Task: estimate the r2SCAN meta-GGA result for LiIO3 (P63) (+1.6% biaxial strain in the (0001) plane).
Answer: strain normal to the (0001) plane -0.399 %

Q: What does r2SCAN meta-GGA give for Cd2HfSnO6 (R3, no. 146) ((0001)-plane biaxial strain: +3%)?
A: The strain normal to the (0001) plane is -3.175 %.

Task: estimate the r2SCAN meta-GGA result for CsSbCl6 (R-3) (+2.4% biaxial strain in the (0001) plane).
Answer: strain normal to the (0001) plane -0.728 %

Q: What does r2SCAN meta-GGA give for Mg3Cd3Se2Te4 (P3m1) (-1% biaxial strain in the (0001) plane)?
A: The strain normal to the (0001) plane is 0.826 %.

Q: What does HSE06 hybrid DFT give for MgWN2 (P63/mmc) (-1% biaxial strain in the (0001) plane)?
A: The strain normal to the (0001) plane is 0.340 %.

Q: What does r2SCAN meta-GGA give for PtPbBiO6 (P312) (+1.2% biaxial strain in the (0001) plane)?
A: The strain normal to the (0001) plane is -1.776 %.

Q: What does r2SCAN meta-GGA give for NaCaLuH6 (P-6, no. 174) ((0001)-plane biaxial strain: -1.5%)?
A: The strain normal to the (0001) plane is 0.503 %.